DFT results

Within DFT (r2SCAN), HfNi$_{12}$Zn$_3$ (P4/mmm, no. 123) is found to have a states at Fermi level with spin-orbit coupling of 0.64 per eV per atom and a cohesive energy with spin-orbit coupling of 4.27 eV/atom.

Within DFT (r2SCAN), Au$_2$In$_2$Bi (Cmc2$_1$, no. 36) is found to have a states at Fermi level with spin-orbit coupling of 0.38 per eV per atom.

Within DFT (r2SCAN), Ni$_9$Ge$_2$Sb (P4/mmm, no. 123) is found to have a states at Fermi level with spin-orbit coupling of 0.33 per eV per atom.

Within DFT (r2SCAN), SrPt$_2$B$_2$C (I4/mmm, no. 139) is found to have a states at Fermi level with spin-orbit coupling of 0.15 per eV per atom.

TiIr3Zn2 (Cmmm) was studied in DFT (r2SCAN), where its states at Fermi level with spin-orbit coupling equals 0.19 per eV per atom and its cohesive energy with spin-orbit coupling equals 5.06 eV/atom.

Within DFT (r2SCAN), LaGa$_2$Sn (P4/mmm, no. 123) is found to have a states at Fermi level with spin-orbit coupling of 0.56 per eV per atom.

Within DFT (r2SCAN), ZrTa$_3$C$_4$ (I4/mmm, no. 139) is found to have a states at Fermi level with spin-orbit coupling of 0.30 per eV per atom and a cohesive energy with spin-orbit coupling of 8.09 eV/atom.

Mg$_5$HfRh$_6$ (Cmmm, no. 65) was studied in DFT (r2SCAN), where its states at Fermi level with spin-orbit coupling equals 0.38 per eV per atom and its cohesive energy with spin-orbit coupling equals 4.50 eV/atom.

Within DFT (r2SCAN), Ni$_3$Pt$_7$Cu$_2$ (Fmmm, no. 69) is found to have a states at Fermi level with spin-orbit coupling of 0.80 per eV per atom and a cohesive energy with spin-orbit coupling of 4.90 eV/atom.

Zr$_5$Pb$_3$P (P6$_3$/mcm, no. 193) was studied in DFT (r2SCAN), where its states at Fermi level with spin-orbit coupling equals 0.48 per eV per atom.

Within DFT (r2SCAN), Ta$_2$CoAu (P4mm, no. 99) is found to have a states at Fermi level with spin-orbit coupling of 0.41 per eV per atom.

Within DFT (r2SCAN), La$_3$Ni$_2$Sn$_4$ (C2/m, no. 12) is found to have a states at Fermi level with spin-orbit coupling of 0.68 per eV per atom.

Sc4RhIr2 (R-3m) was studied in DFT (r2SCAN), where its states at Fermi level with spin-orbit coupling equals 0.56 per eV per atom and its cohesive energy with spin-orbit coupling equals 5.85 eV/atom.

Ac$_2$BiNiO$_6$ (C2/m, no. 12) was studied in r2SCAN+U, where its states at Fermi level with spin-orbit coupling equals 0.13 per eV per atom.

Within r2SCAN+rVV10, La$_4$GaSbO (Cmcm, no. 63) is found to have a states at Fermi level with spin-orbit coupling of 0.65 per eV per atom.

Hf$_3$Co$_8$Cu (R3m, no. 160) was studied in DFT (r2SCAN), where its states at Fermi level with spin-orbit coupling equals 0.95 per eV per atom and its cohesive energy with spin-orbit coupling equals 5.12 eV/atom.

Within DFT (r2SCAN), La$_5$Ir$_6$In$_{11}$ (Cmmm, no. 65) is found to have a states at Fermi level with spin-orbit coupling of 0.44 per eV per atom.

Within r2SCAN+rVV10, Sr$_2$IrN (I-42d, no. 122) is found to have a states at Fermi level with spin-orbit coupling of 0.46 per eV per atom.

Within DFT (r2SCAN), La2Ir9B6 (P6/mmm) is found to have a states at Fermi level with spin-orbit coupling of 0.20 per eV per atom and a cohesive energy with spin-orbit coupling of 6.66 eV/atom.

Am (americium) (P6$_3$/mmc, no. 194) was studied in DFT (r2SCAN), where its states at Fermi level with spin-orbit coupling equals 1.58 per eV per atom.

Cu$_2$Ag$_5$Au$_5$ (C2/m, no. 12) was studied in DFT (r2SCAN), where its states at Fermi level with spin-orbit coupling equals 0.25 per eV per atom.

TaAu$_2$ (I4/mmm, no. 139) was studied in DFT (r2SCAN), where its states at Fermi level with spin-orbit coupling equals 0.53 per eV per atom.

Within DFT (r2SCAN), Ti$_2$PdPt (P4/mmm, no. 123) is found to have a states at Fermi level with spin-orbit coupling of 0.69 per eV per atom.

Cr$_3$IrN (Pm-3m, no. 221) was studied in DFT (r2SCAN), where its states at Fermi level with spin-orbit coupling equals 0.61 per eV per atom and its cohesive energy with spin-orbit coupling equals 4.68 eV/atom.

Within DFT (r2SCAN), W$_2$NiIr$_9$ (P4/mmm, no. 123) is found to have a states at Fermi level with spin-orbit coupling of 0.56 per eV per atom and a cohesive energy with spin-orbit coupling of 6.67 eV/atom.

NaHg2F6 (C2/m) was studied in r2SCAN+rVV10, where its states at Fermi level with spin-orbit coupling equals 0.35 per eV per atom.

Within DFT (r2SCAN), Sc$_4$HfAl$_2$ (R-3m, no. 166) is found to have a states at Fermi level with spin-orbit coupling of 0.88 per eV per atom and a cohesive energy with spin-orbit coupling of 4.41 eV/atom.

FePt$_9$Ga$_2$ (P4/mmm, no. 123) was studied in DFT (r2SCAN), where its states at Fermi level with spin-orbit coupling equals 0.68 per eV per atom.

Ce$_4$RuPt$_3$ (Pmm2, no. 25) was studied in DFT (r2SCAN), where its states at Fermi level with spin-orbit coupling equals 1.60 per eV per atom.

Within DFT (r2SCAN), HfTiSnC (P6$_3$mc, no. 186) is found to have a states at Fermi level with spin-orbit coupling of 0.41 per eV per atom.

NpSi (Pnma, no. 62) was studied in DFT (r2SCAN), where its states at Fermi level with spin-orbit coupling equals 0.70 per eV per atom.

Within r2SCAN+rVV10, Pu$_2$NiSb$_4$ (P-4m2, no. 115) is found to have a states at Fermi level with spin-orbit coupling of 0.72 per eV per atom.